We ran r²SCAN+rVV10 on a hexagonal Re(10-10)/cubic HfN(100) junction and found that its work of separation is 3.39 J/m², its shortest distance across is 2.19 Å and its contact potential is 2.64 eV.
When BaPdZnIn (No. 160) is calculated with r²SCAN, the plasma frequency is 4.27 eV, the rms Fermi velocity is 7.40 ×10⁵ m/s, the resistivity times mean free path is 22.2 ×10⁻¹⁶ Ω m², the lowest plasma frequency is 2.16 eV, the highest plasma frequency is 5.00 eV and the resistivity times mean free path along best axis is 16.8 ×10⁻¹⁶ Ω m².
When F on O's site in NaPr(SeO4)2 (P-1) (site 2i at 0.44 0.41 0.18, in equilibrium with the phases into which the crystal would decompose) is calculated with r²SCAN with HSE06 band edges, the formation energy with Fermi level at valence band top (charge +1) is -1.09 eV, the formation energy with Fermi level at valence band top (charge 0) is 1.64 eV and the formation energy with Fermi level at valence band top (charge -1) is 4.54 eV.
When C<sub>14</sub>H<sub>13</sub>BrClN<sub>3</sub>O<sub>3</sub> (No. 2) is calculated with r²SCAN+rVV10, the quadrupole coupling size (Cl) is 69.5 MHz and the highest NQR line (Cl) is 34.8 MHz.
We ran r²SCAN+rVV10 on CsIrP (No. 129) and found that its plasma frequency is 2.71 eV, its rms Fermi velocity is 5.08 ×10⁵ m/s, its resistivity times mean free path is 35.0 ×10⁻¹⁶ Ω m², its lowest plasma frequency is 1.00 eV, its highest plasma frequency is 3.25 eV and its resistivity times mean free path along best axis is 24.9 ×10⁻¹⁶ Ω m².
We ran r²SCAN on SrDy<sub>2</sub>O<sub>4</sub> (No. 62) and found that its elastic constant (C44) is 74.3 GPa, its elastic constant (C55) is 62.3 GPa and its elastic constant (C66) is 61.3 GPa.
When RhCuGa<sub>4</sub> (No. 141) is calculated with r²SCAN, the states at the Fermi level is 0.39 per eV per atom.
When Rb<sub>2</sub>OsO<sub>5</sub> (No. 107) is calculated with Meep, on r²SCAN with the gap of HSE06, the contrast of the mask's dense lines is 100 % and the mask's difference in best focus between two pitches is 8.4 nm.
When In<sub>2</sub>GeS<sub>4</sub> (No. 62) is calculated with r²SCAN, the mean phonon frequency (In) is 116 cm-1, the mean phonon frequency (Ge) is 126 cm-1 and the mean phonon frequency (S) is 234 cm-1.
We ran r²SCAN+rVV10 shifted to the HSE06 gap on Fr<sub>2</sub>AgBiBr<sub>6</sub> (No. 225) and found that its direct absorption at 589 nm is 0.00 per μm and its efficiency of an ideal solar cell 0.5 μm thick by direct absorption is 1.7 %.
When holes in BaAgRhF6 (P312) is calculated with r²SCAN + SOC (remark: The holes are so heavy that they may hop rather than move in bands, which the calculation assumes), the highest power factor over relaxation time (300 K) is 1.8 ×10¹⁰ W/(m K² s), the highest power factor over relaxation time (600 K) is 1.4 ×10¹⁰ W/(m K² s) and the highest power factor over relaxation time (900 K) is 1.4 ×10¹⁰ W/(m K² s).
When Na<sub>3</sub>Cr<sub>2</sub>SbTe<sub>6</sub> (No. 12) is calculated with r²SCAN+rVV10, the net magnetic moment is 0.50 μB per atom.
We ran r²SCAN+rVV10 on MnGaSe3 (Cmc21) (at 300 K) and found that its median free path (heat carriers) is 23 nm, its median speed (heat carriers) is 1.7 km/s and its median lifetime (heat carriers) is 14 ps.
We ran r²SCAN+rVV10 on C18H15Br2Sb (Fdd2) and found that its energy above hull is 197 meV/atom, its cohesive energy is 4.97 eV/atom, its density is 2.03 g/cm³ and its formation energy with spin-orbit coupling is 0.014 eV/atom.
We ran r²SCAN on ZrPtSi<sub>2</sub> (No. 63) and found that its density of states within about 0.4 eV of the Fermi level is 0.226 states/eV per atom.
When La<sub>5</sub>CoSn (No. 123) is calculated with r²SCAN, the formation energy is -0.28 eV per atom.
We ran r²SCAN on Dy2Ti2O7 (Fd-3m) and found that its electrons per atom (filled shells, Dy 5d) is 1.1, its band centre from the valence band top (filled shells, Dy 5d) is -2.98 eV, its electrons per atom (filled shells, Ti 3d) is 1.9, its band centre from the valence band top (filled shells, Ti 3d) is -3.19 eV, its electrons per atom (filled shells, O 2p) is 4.9 and its band centre from the valence band top (filled shells, O 2p) is -2.24 eV.
We ran r²SCAN on Sr<sub>2</sub>Cu<sub>3</sub>Zn<sub>5</sub> (No. 115) and found that its volume is 19.0 Å³ per atom.
When SnW(PO<sub>4</sub>)<sub>2</sub> (No. 12) is calculated with HSE, the calculated least direct gap is 1.83 eV.
We ran the study of doping limits (r²SCAN+rVV10, against HSE06's band edges) on chalcopyrite ZnGeSb<sub>2</sub> and found that its n-type doping limit below the conduction-band bottom is 0.21 eV and its p-type doping limit above the valence-band top is -0.48 eV.
When KAgSe (P4/nmm) is calculated with r²SCAN+rVV10, the shear modulus is 15 GPa and the Young's modulus is 40 GPa.
When Cl on Se's site in Rb2Se2 (P-62m) (site 4h at 1/3 2/3 0.2) is calculated with r²SCAN+rVV10 with HSE06 band edges, the transition level above valence band (0/-1) is 1.04 eV and the transition level below conduction band (0/-1) is 0.83 eV.
When the 151Eu Mössbauer spectrum of EuPt<sub>2</sub> (No. 227) is calculated with r²SCAN, the isomer shift against EuF3 (Eu) is -6.4 mm/s and the quadrupole coupling (Eu) is 0.00 mm/s.
We ran r²SCAN on HfPdCuSn<sub>2</sub> (No. 119) and found that its density of states within about 0.2 eV of the Fermi level is 0.348 states/eV per atom.